Calculated properties

r2SCAN run on orthorhombic SrMg₄Au (space group Pmma, No. 51) finished: N(EF) with SOC = 0.44 per eV per atom
PBEsol run on orthorhombic ZnSiSbAs (space group I2₁2₁2₁, No. 24) finished: volume = 24 Å³ per atom
r2SCAN run on tetragonal Ba₄BiTe₂Br (space group I4/mmm, No. 139) finished: lowest zone-center optical phonon frequency (negative if imaginary) = 40.73 1/cm
r2SCAN+rVV10 with HSE06 band edges run on monoclinic InAlTe₃ (space group Cc, No. 9), Fe atom occupying an In lattice site, Δμ at the growth limit of lowest defect ΔHf finished: E_f(q = 0, EF = E_VBM) = 0.60 eV, E_f(q = -1, EF = E_VBM) = 1.22 eV, E_f(q = -2, EF = E_VBM) = 2.98 eV, E_f(q = -3, EF = E_VBM) = 5.25 eV
r2SCAN+rVV10 run on monoclinic Rb₂ReBr₄F₂ (space group C2/m, No. 12) finished: average electron effective mass = 15.00 m_0
r2SCAN run on tetragonal YbCuO₂ (space group P4/mmm, No. 123) (remark: the magnetic order is undecided) finished: site magnetic moment (max.) = 0.46 μ_B, Js = 0.12 T, absolute spin polarisation at the Fermi level = 89 %, energy change from FM to the most stable non-FM ordering = 0.0 meV per magnetic atom
r2SCAN with spin–orbit coupling run on RbZn2(BO3)Cl2 (space group R32), electrons finished: (PF/τ)_max (300 K) = 2.9 ×10¹⁰ W/(m K² s), (PF/τ)_max (600 K) = 7.9 ×10¹⁰ W/(m K² s), (PF/τ)_max (900 K) = 14 ×10¹⁰ W/(m K² s)
r2SCAN+rVV10 run on LiTaO₃ (10−10) covered by Os (0001) (remark: this method failed a lab check: a work of adhesion's change between two substrates) finished: work of separation = 1.38 J m⁻², work of adhesion (lesser of the work of separation and twice the metal surface energy) = 1.38 J m⁻², contact angle = 128 degrees
r2SCAN run on monoclinic Fe₂Rh₅Pt₅ (space group C2/m, No. 12) finished: N(EF) with SOC = 0.90 per eV per atom, E_coh (SOC) = 5.26 eV per atom
CHGNet 0.3.0 (machine-learned potential) run on Ca2MgWO6 (space group P21/c), (010) surface, 11.1 Å film finished: surface energy σ = 1.1 J m⁻²
r2SCAN run on hexagonal Ti₄ZnGaC₂ (space group P-6m2, No. 187) finished: unsigned quadrupole coupling constant (QCC) of Ga = 64.6 MHz, position of the highest-frequency peak in the gallium NQR spectrum = 32.3 MHz, Vzz at the C nucleus = 0.22 ×10²¹ V/m², η of the EFG at C = 0.00
HSE06 run on monoclinic HfV₂O₆ (space group Cm, No. 8) finished: theoretical band gap = 2.8 eV
r2SCAN run on rhombohedral Cs₂Pb(TeO₃)₂ (space group R-3m, No. 166) finished: conduction-band effective mass parallel to the ab plane = 0.72 m_0, effective electron mass in the c direction = 0.83 m_0
r2SCAN run on tetragonal LaAg₂SnSi (space group I4mm, No. 107) finished: Vzz at the La nucleus = 3.85 ×10²¹ V/m², η of the EFG at La = 0.00, unsigned quadrupole coupling constant (QCC) of La = 19.2 MHz, position of the highest-frequency peak in the lanthanum NQR spectrum = 4.11 MHz, Vzz at the Ag nucleus = 3.53 ×10²¹ V/m², η of the EFG at Ag = 0.88
r2SCAN run on tetragonal Zr₂Fe₂GeSb (space group I-42d, No. 122), ferromagnetic configuration finished: net spin moment = 0.5 μB/atom
r2SCAN run on orthorhombic U₃B₂C₄ (space group Immm, No. 71) finished: formation energy from the elements = -0.4 eV per atom
r2SCAN+rVV10 shifted to the HSE06 gap run on monoclinic SrGe₅Br₁₂ (space group C2/m, No. 12) finished: long-wavelength refractive index = 2.31, ion-clamped dielectric constant = 5.32, index of refraction at 589 nm = 2.44, double refraction at long wavelengths = 0.084, Δn at 589 nm = 0.101, Abbe number = 13
r2SCAN+rVV10 run on InCl3 (space group C2/m) finished: energy above hull (E_hull) = 0.0 meV per atom, cohesive energy (E_coh) = 3.11 eV per atom, mass density = 3.49 g/cc [lab value: cohesive energy = 2.92 eV per atom (heats of formation), density = 3.46 g/cm³ (298 K)]
r2SCAN run on RaPaO2N (space group P4/mmm) finished: Vzz at the Ra nucleus = 15.4 ×10²¹ V/m², η of the EFG at Ra = 0.00, Vzz at the Pa nucleus = -5.70 ×10²¹ V/m², η of the EFG at Pa = 0.00, Vzz at the O nucleus = 1.98 ×10²¹ V/m², η of the EFG at O = 0.38
r2SCAN run on tetragonal TiNi₉Al₂ (space group P4/mmm, No. 123) finished: bulk modulus B0 = 207 GPa
r2SCAN+rVV10 run on tetragonal ordered CeOI₀.₇₅Cl₀.₂₅ (space group P4mm, No. 99) finished: cohesive energy (E_coh) = 5.96 eV per atom, mass density = 6.05 g/cc
LDA run on rhombohedral PbSnTe₂(11-20) slab (space group R-3m, No. 166), t_film = 6.7 Å (remark: doubtful: it includes the strain energy of another functional's geometry) finished: surface energy σ = 0.6 J m⁻²
r2SCAN run on monoclinic Na₂MnCr₂Se₆ (space group C2/m, No. 12) finished: net spin moment = 0.8 μB/atom
r2SCAN run on Cu2ZnSiSe2S2 (space group C2) finished: powder SHG coefficient = 8.00 pm/V, max. d_SHG (all polarizations parallel) = 10.9 pm/V, Miller coefficient = 0.030 pm/V